Simulation summary

When FeCoPd4Ni10 in C2/m is calculated with PBEsol, the volume of the unit cell is 375.6 Å³, the number of atoms in the cell is 32 and the volume per atom is 11.74 Å³.
We ran rev-vdW-DF2 on GaB5N3As3 in P-6m2 and found that its volume of the unit cell (Z = 1) is 167.7 Å³.
We ran PBE on In2NSb in P3m1 and found that its volume of the unit cell (Z = 1) is 99.65 Å³.
When La2SnSe4 in C2/m is calculated with r²SCAN+rVV10, the volume of the unit cell (Z = 2) is 449.1 Å³.
When MoSi2-type Au2Al in I4/mmm is calculated with LDA, the volume of the unit cell is 95.57 Å³ and the number of formula units Z is 2.
We ran r2SCAN on Mg5Rh6Tl in Immm and found that its volume of the unit cell is 365.5 Å³ and its number of atoms in the cell is 24.
When AlPO4 in P21 is calculated with r2SCAN, the volume of the unit cell is 184.0 Å³, the number of formula units Z is 2 and the volume per atom is 15.33 Å³.
When Hf3VSe8 in C2/m is calculated with PBE+D3(BJ) (remark: doubtful), the volume of the unit cell is 545.1 Å³ and the number of atoms in the cell is 24.
We ran PET-MAD-S 1.6+D3(BJ) (machine-learned potential) on CuCN in P6mm (remark: doubtful: it relaxed to a cell whose proportions differ from the given one's by over 8%) and found that its volume of the unit cell is 43.08 Å³, its number of formula units Z is 1 and its volume per atom is 14.36 Å³.
When LaIn2 in Cmmm is calculated with PBEsol, the volume of the unit cell is 162.5 Å³ and the number of atoms in the cell is 6.
We ran r²SCANh on Ca23HgSb8(BO3)8 in P-6m2 and found that its volume of the unit cell (Z = 1) is 1164 Å³.
When ordered BaGa0.25Al0.75 in Pmm2 is calculated with r2SCAN, the volume of the unit cell (8 atoms) is 297.9 Å³.
When SrZnSb3 in P21/m is calculated with r2SCAN, the volume of the unit cell is 2303 Å³ and the number of formula units Z is 16.
When Mg3ZnO2S2 in Pmm2 is calculated with HISS, the volume of the unit cell is 108.3 Å³, the number of formula units Z is 1 and the volume per atom is 13.53 Å³.
We ran PBEsol on MoMn in Cmmm and found that its volume of the unit cell (4 atoms) is 52.92 Å³.
When alpha-quartz SiO2 in P3221 is calculated with PBE+D3(BJ), the volume of the unit cell (Z = 3) is 113.9 Å³.
We ran PBE on Na2PdH4 in I4/mmm and found that its volume of the unit cell is 188.4 Å³ and its number of atoms in the cell is 14.
We ran r2SCAN on HfTa2W8 in C2/m and found that its volume of the unit cell (Z = 2) is 364.7 Å³.
We ran PBEsol on LiGaSe2 in Pna21 and found that its volume of the unit cell (16 atoms) is 370.2 Å³.
We ran r2SCAN on LaRh2Ga2 in P4/nmm and found that its volume of the unit cell is 188.2 Å³ and its number of atoms in the cell is 10.
When SrBiVO5 in P-1 is calculated with r2SCAN, the volume of the unit cell is 253.8 Å³ and the number of formula units Z is 2.
We ran PBE on CaTiO3 in R3m and found that its volume of the unit cell (hexagonal axes) is 179.4 Å³ and its number of formula units Z is 3.
We ran PBEsol on TiNbMoAl2 in P-1 and found that its volume of the unit cell (Z = 2) is 158.5 Å³ and its volume per atom is 15.85 Å³.
When chalcopyrite ZnGeP2 is calculated with PET-OMat-S (machine-learned potential), the volume of the unit cell (16 atoms) is 327.7 Å³ and the volume per atom is 20.48 Å³.
When RuCuAl4 in P4/mmm is calculated with PET-OMAD-S (machine-learned potential), the volume of the unit cell is 96.86 Å³ and the number of atoms in the cell is 6.
When LiMo3O8 in C2/m is calculated with r²SCAN+U, the volume of the unit cell (Z = 2) is 329.8 Å³.
When Tl4Pm3ErS8 in R-3m is calculated with r²SCAN+rVV10, the volume of the unit cell (hexagonal axes) is 1282 Å³ and the number of formula units Z is 3.
When FrAlPo2 in C2/c is calculated with r2SCAN, the volume of the unit cell is 729.1 Å³ and the number of atoms in the cell is 16.
We ran HSE06 on In2GeS in R-3m and found that its volume of the unit cell (hexagonal axes, Z = 3) is 270.4 Å³.
When Ni2Pt in Cmcm is calculated with r2SCAN, the volume of the unit cell is 147.5 Å³ and the number of formula units Z is 4.
When YCu2Ga2 in I4/mmm is calculated with N12, the volume of the unit cell is 166.0 Å³ and the number of formula units Z is 2.
We ran MACE-MPA-0 (machine-learned potential) on Cd6STe5 in P-3m1 and found that its volume of the unit cell is 331.2 Å³ and its number of formula units Z is 1.